Within r2SCAN, La$_5$Y$_{11}$O$_{24}$ [P1] is found to have a stiffness coefficient c$_{45}$ of 9.1 GPa, a stiffness coefficient c$_{46}$ of -0.6 GPa and a stiffness coefficient c$_{56}$ of -0.1 GPa.
NpAsSe [P2$_1$/m] was studied in r2SCAN, where its stiffness coefficient c$_{46}$ equals -0.1 GPa.
Sr$_2$Pt$_2$Sn [C2/c] was studied in r2SCAN, where its stiffness coefficient c$_{46}$ equals 1.0 GPa.
Sc$_2$TaRu$_3$ [Cmmm] was studied in r2SCAN, where its stiffness coefficient c$_{11}$ equals 309 GPa, its stiffness coefficient c$_{12}$ equals 148 GPa, its stiffness coefficient c$_{13}$ equals 99.5 GPa, its stiffness coefficient c$_{22}$ equals 309 GPa, its stiffness coefficient c$_{23}$ equals 108 GPa and its stiffness coefficient c$_{33}$ equals 379 GPa.
KNaS$_2$O$_7$ [P$\bar{1}$] was studied in r2SCAN, where its stiffness coefficient c$_{44}$ equals 10.0 GPa, its stiffness coefficient c$_{55}$ equals 11.4 GPa, its stiffness coefficient c$_{66}$ equals 8.7 GPa, its stiffness coefficient c$_{14}$ equals -0.4 GPa, its stiffness coefficient c$_{15}$ equals -0.2 GPa and its stiffness coefficient c$_{16}$ equals -1.2 GPa.
Within r2SCAN, Ti2Zn3 [I4/mmm] is found to have a stiffness coefficient c$_{11}$ of 192 GPa, a stiffness coefficient c$_{12}$ of 59.7 GPa, a stiffness coefficient c$_{13}$ of 88.4 GPa, a stiffness coefficient c$_{33}$ of 162 GPa, a stiffness coefficient c$_{44}$ of 106 GPa and a stiffness coefficient c$_{66}$ of 54.4 GPa.
cesium dihydrogen phosphate (CsH$_2$PO$_4$) [P2$_1$] was studied in r2SCAN, where its stiffness coefficient c$_{11}$ equals 82.2 GPa, its stiffness coefficient c$_{12}$ equals 12.6 GPa, its stiffness coefficient c$_{13}$ equals 9.7 GPa, its stiffness coefficient c$_{22}$ equals 33.2 GPa, its stiffness coefficient c$_{23}$ equals 14.2 GPa and its stiffness coefficient c$_{33}$ equals 34.4 GPa.
Within r2SCAN, MoCrB [Pnma] is found to have a stiffness coefficient c$_{11}$ of 536 GPa, a stiffness coefficient c$_{12}$ of 238 GPa, a stiffness coefficient c$_{13}$ of 190 GPa, a stiffness coefficient c$_{22}$ of 511 GPa, a stiffness coefficient c$_{23}$ of 183 GPa and a stiffness coefficient c$_{33}$ of 539 GPa.
copper(II) phosphate (Cu$_3$(PO$_4$)$_2$) [P$\bar{1}$] was studied in r2SCAN, where its stiffness coefficient c$_{44}$ equals 52.5 GPa, its stiffness coefficient c$_{55}$ equals 47.6 GPa, its stiffness coefficient c$_{66}$ equals 75.9 GPa, its stiffness coefficient c$_{14}$ equals -14.5 GPa, its stiffness coefficient c$_{15}$ equals 34.9 GPa and its stiffness coefficient c$_{16}$ equals -26.6 GPa.
Within r2SCAN+rVV10, BaLaBi2S6 [P21/c] is found to have a stiffness coefficient c$_{44}$ of 27.4 GPa, a stiffness coefficient c$_{55}$ of 43.1 GPa, a stiffness coefficient c$_{66}$ of 25.6 GPa, a stiffness coefficient c$_{15}$ of -0.6 GPa, a stiffness coefficient c$_{25}$ of 1.5 GPa and a stiffness coefficient c$_{35}$ of 1.5 GPa.
Within r2SCAN+rVV10, LiAlTe2 [I-42d] is found to have a stiffness coefficient c$_{11}$ of 44.8 GPa, a stiffness coefficient c$_{12}$ of 20.9 GPa, a stiffness coefficient c$_{13}$ of 28.1 GPa, a stiffness coefficient c$_{33}$ of 44.0 GPa, a stiffness coefficient c$_{44}$ of 22.0 GPa and a stiffness coefficient c$_{66}$ of 15.5 GPa.
indium sulfide (In$_2$S$_3$) [Cc] was studied in r2SCAN+rVV10 and r2SCAN, where its stiffness coefficient c$_{11}$ equals 51.3 GPa, its stiffness coefficient c$_{12}$ equals 19.9 GPa, its stiffness coefficient c$_{13}$ equals 16.6 GPa, its stiffness coefficient c$_{22}$ equals 47.8 GPa, its stiffness coefficient c$_{23}$ equals 10.5 GPa and its stiffness coefficient c$_{33}$ equals 71.1 GPa.
Sr$_2$NiIrO$_6$ [P1] was studied in r2SCAN+U, where its stiffness coefficient c$_{44}$ equals 70.1 GPa, its stiffness coefficient c$_{55}$ equals 14.6 GPa, its stiffness coefficient c$_{66}$ equals 21.8 GPa, its stiffness coefficient c$_{14}$ equals -5.3 GPa, its stiffness coefficient c$_{15}$ equals 1.0 GPa and its stiffness coefficient c$_{16}$ equals -2.1 GPa.
Y6RuTe2 [P-62m] was studied in r2SCAN+rVV10, where its stiffness coefficient c$_{11}$ equals 91.7 GPa, its stiffness coefficient c$_{12}$ equals 64.4 GPa, its stiffness coefficient c$_{13}$ equals 39.7 GPa, its stiffness coefficient c$_{33}$ equals 108 GPa and its stiffness coefficient c$_{44}$ equals 50.7 GPa.
BaCo$_4$B$_4$ [P4$_2$/n] was studied in r2SCAN, where its stiffness coefficient c$_{16}$ equals 21.3 GPa.
Within r2SCAN, CaCo$_2$Si$_2$N [I4/mmm] is found to have a stiffness coefficient c$_{11}$ of 194 GPa, a stiffness coefficient c$_{12}$ of 123 GPa, a stiffness coefficient c$_{13}$ of 115 GPa, a stiffness coefficient c$_{33}$ of 319 GPa, a stiffness coefficient c$_{44}$ of 66.4 GPa and a stiffness coefficient c$_{66}$ of 88.3 GPa.
Ti$_4$PS$_5$ [C2/m] was studied in r2SCAN, where its stiffness coefficient c$_{46}$ equals -10.6 GPa.
Y$_2$ScHfN$_4$ [P2/m] was studied in r2SCAN, where its stiffness coefficient c$_{44}$ equals 161 GPa, its stiffness coefficient c$_{55}$ equals 159 GPa, its stiffness coefficient c$_{66}$ equals 150 GPa, its stiffness coefficient c$_{15}$ equals -5.3 GPa, its stiffness coefficient c$_{25}$ equals 4.2 GPa and its stiffness coefficient c$_{35}$ equals -2.1 GPa.
Within r2SCAN, TmPdGe [Imm2] is found to have a stiffness coefficient c$_{44}$ of 45.7 GPa, a stiffness coefficient c$_{55}$ of 60.7 GPa and a stiffness coefficient c$_{66}$ of 44.8 GPa.
Within r2SCAN+rVV10, In$_2$HfS$_3$ [P2$_1$/m] is found to have a stiffness coefficient c$_{11}$ of 40.0 GPa, a stiffness coefficient c$_{12}$ of 8.8 GPa, a stiffness coefficient c$_{13}$ of 21.2 GPa, a stiffness coefficient c$_{22}$ of 90.4 GPa, a stiffness coefficient c$_{23}$ of 14.4 GPa and a stiffness coefficient c$_{33}$ of 42.5 GPa.
Within r2SCAN, MnScInS$_4$ [Imma] is found to have a stiffness coefficient c$_{11}$ of 117 GPa, a stiffness coefficient c$_{12}$ of 43.3 GPa, a stiffness coefficient c$_{13}$ of 65.7 GPa, a stiffness coefficient c$_{22}$ of 129 GPa, a stiffness coefficient c$_{23}$ of 63.5 GPa and a stiffness coefficient c$_{33}$ of 97.5 GPa.
Pb$_2$Mn$_2$CrO$_9$ [P$\bar{1}$] was studied in r2SCAN+U, where its stiffness coefficient c$_{11}$ equals 187 GPa, its stiffness coefficient c$_{12}$ equals 59.7 GPa, its stiffness coefficient c$_{13}$ equals 51.2 GPa, its stiffness coefficient c$_{22}$ equals 161 GPa, its stiffness coefficient c$_{23}$ equals 31.1 GPa and its stiffness coefficient c$_{33}$ equals 66.4 GPa.
Sc$_5$HfN$_5$ [C2/m] was studied in r2SCAN, where its stiffness coefficient c$_{11}$ equals 382 GPa, its stiffness coefficient c$_{12}$ equals 96.2 GPa, its stiffness coefficient c$_{13}$ equals 91.1 GPa, its stiffness coefficient c$_{22}$ equals 399 GPa, its stiffness coefficient c$_{23}$ equals 94.4 GPa and its stiffness coefficient c$_{33}$ equals 389 GPa.
Within r2SCAN+U, La$_2$CoHfO$_6$ [P2$_1$/c] is found to have a stiffness coefficient c$_{46}$ of 4.3 GPa.
KCu$_2$VSe$_4$ [Ama2] was studied in r2SCAN, where its stiffness coefficient c$_{44}$ equals 9.9 GPa, its stiffness coefficient c$_{55}$ equals 7.1 GPa and its stiffness coefficient c$_{66}$ equals 6.3 GPa.
Y$_6$CN$_2$S$_2$ [C2/m] was studied in r2SCAN, where its stiffness coefficient c$_{11}$ equals 199 GPa, its stiffness coefficient c$_{12}$ equals 58.3 GPa, its stiffness coefficient c$_{13}$ equals 64.5 GPa, its stiffness coefficient c$_{22}$ equals 189 GPa, its stiffness coefficient c$_{23}$ equals 55.6 GPa and its stiffness coefficient c$_{33}$ equals 208 GPa.
Within r2SCAN, TaPdPt [Ama2] is found to have a stiffness coefficient c$_{11}$ of 391 GPa, a stiffness coefficient c$_{12}$ of 150 GPa, a stiffness coefficient c$_{13}$ of 149 GPa, a stiffness coefficient c$_{22}$ of 419 GPa, a stiffness coefficient c$_{23}$ of 177 GPa and a stiffness coefficient c$_{33}$ of 413 GPa.
Within r2SCAN, Hf$_2$O(AsO$_4$)$_2$ [C2/m] is found to have a stiffness coefficient c$_{46}$ of 0.4 GPa.
Y$_2$Ga$_4$Al$_3$ [Cmce] was studied in r2SCAN, where its stiffness coefficient c$_{11}$ equals 155 GPa, its stiffness coefficient c$_{12}$ equals 49.0 GPa, its stiffness coefficient c$_{13}$ equals 40.9 GPa, its stiffness coefficient c$_{22}$ equals 151 GPa, its stiffness coefficient c$_{23}$ equals 44.5 GPa and its stiffness coefficient c$_{33}$ equals 163 GPa.
Within r2SCAN+U, NiMn$_3$(PO$_4$)$_4$ [Pm] is found to have a stiffness coefficient c$_{11}$ of 142 GPa, a stiffness coefficient c$_{12}$ of 12.5 GPa, a stiffness coefficient c$_{13}$ of 45.2 GPa, a stiffness coefficient c$_{22}$ of 166 GPa, a stiffness coefficient c$_{23}$ of 4.8 GPa and a stiffness coefficient c$_{33}$ of 168 GPa.
Tb$_7$FeI$_{12}$ [R$\bar{3}$] was studied in r2SCAN+rVV10, where its stiffness coefficient c$_{15}$ equals -0.6 GPa.
Sr3La3Sn4 [Amm2] was studied in r2SCAN, where its stiffness coefficient c$_{11}$ equals 75.0 GPa, its stiffness coefficient c$_{12}$ equals 25.0 GPa, its stiffness coefficient c$_{13}$ equals 20.4 GPa, its stiffness coefficient c$_{22}$ equals 88.2 GPa, its stiffness coefficient c$_{23}$ equals 20.9 GPa and its stiffness coefficient c$_{33}$ equals 84.7 GPa.